We ran hybrid DFT (HSE06) on La₃GeI₃ (space group I4₁32) and found that its computed band gap with SOC is 0.00 eV.
We ran DFT (r2SCAN) on the Y₂Au/AlSb(001) interface and found that its interfacial energy γ is -0.34 J m⁻².